Computed values

When Pb27AuTi2O33 (P1) is calculated with r2SCAN+rVV10 (remark: the magnetic order is undecided), the total spin moment per formula unit is 1.00 μB.

When K2AgP4O12 (Cc) is calculated with r2SCAN, the total spin moment is 1.00 μB/formula unit.